{"compound": "Sr3Hg2P4", "space_group": "#12", "method": "r2SCAN", "remark": "without LO-TO splitting", "maximum zone-center phonon frequency (no LO-TO splitting) [cm^-1]": 415}